First-principles data

- Ba3O5Pb (P4/mmm): r2SCANh magnetization M 0.0 μ_B/atom
- Al4N10Zn3Zr3 (R3m): r²SCAN magnetization M 0.0 μ_B/atom
- CoGd2LuS6 (P21/c): r²SCAN (remark: the magnetic order is undecided) magnetization M 1.4 μ_B/atom
- P2PoS5Sr2 (P-1): r²SCAN magnetization M 0.0 μ_B/atom
- strontium hydroxide fluoride (Sr(OH)F) (P-421m): r2SCAN+rVV10 magnetization M 0.0 μ_B/atom
- LuSeI (Pmmn): r²SCAN magnetization M 0.0 μ_B/atom
- Tl3V2Br9 (P-3m1): r2SCAN+U+rVV10 magnetization M 0.0 μ_B/atom
- LiPSi (Imm2): HSEsol magnetization M 0.0 μ_B/atom
- Hg3Au2S4 (I222): r²SCAN magnetization M 0.0 μ_B/atom
- NbPtSe2 (P63/mmc): r²SCAN magnetization M 0.0 μ_B/atom
- BiLa2NaO6 (P21/c): r²SCAN magnetization M 0.0 μ_B/atom
- As2PtY2 (P63/mmc): r²SCAN magnetization M 0.0 μ_B/atom